[r²SCAN] Ca4MnO6 [R-3c]: magnetic moment = 0.00 μB/atom
[GGA-PBE] sodium iodide (NaI) [P6₃mc, hexagonal]: magnetic moment = 0.00 μB/atom
[r²SCAN] Zr3Ta2C5 [R-3m]: magnetic moment = 0.00 μB/atom
[r2SCAN+rVV10] rhenium tetrafluoride (ReF₄) [P4₂/mnm, tetragonal]: magnetic moment = 0.00 μB/atom
[HSE] SrLi₄TeS₂ [R3̄m, rhombohedral]: magnetic moment = 0.00 μB/atom
[optB86b-vdW] yttrium fluoride (YF₃) [P6₃/mmc, hexagonal]: magnetic moment = 0.00 μB/atom
[r²SCAN] PtCuLa₂O₆ [P2₁/m, monoclinic]: magnetic moment = 0.00 μB/atom
[HSE] Sr₂Ge₃O₈ [R3̄m, rhombohedral]: magnetic moment = 0.00 μB/atom
[HSE] Cu₂SrSiSe₄ [Ama2, orthorhombic]: magnetic moment = 0.00 μB/atom
[HSE] TlKSe₂ [I4/mcm, tetragonal]: magnetic moment = 0.00 μB/atom
[r2SCAN+rVV10] ordered Cd₂I₂.₅Cl₀.₅ [P3m1, trigonal]: magnetic moment = 0.00 μB/atom
[r²SCAN] Sn₂Pd₆Si [P6̄2m, hexagonal]: magnetic moment = 0.00 μB/atom
[r2SCANh] NbLiN₂ [Fdd2, orthorhombic]: magnetic moment = 0.00 μB/atom
[r2SCAN+rVV10] Cs5AuAs2 [R-3m]: magnetic moment = 0.00 μB/atom
[GGA-PBE] beryllium diboride (BeB₂) [F4̄3m, cubic]: magnetic moment = 0.00 μB/atom
[r²SCAN] L10 PdNi: magnetic moment = 0.60 μB/atom